Hf4Zr6Co9AuSn2Bi8 [P-4], temperature: 900, bands: hse06, carriers: electrons, doping: 19
functional: AMSET without the carriers' screening of phonons (r2SCAN's bands fitted to HSE06's, with spin-orbit coupling)
Seebeck coefficient calculated with AMSET at 900 K and an electron concentration of 10¹⁹ cm⁻³: -561 uV/K
n-type PF_max at 900 K calculated with AMSET: 39.0 μW/(cm K²)
AMSET-calculated best-axis power factor (PF) at 900 K, maximized over electron concentration: 66.2 μW/(cm K²)
AMSET n-type PF_best/PF_worst at 900 K and the optimal doping for the best axis: 2.6
maximum n-type thermoelectric figure of merit at 900 K for an assumed κ<sub>L</sub>: 1.55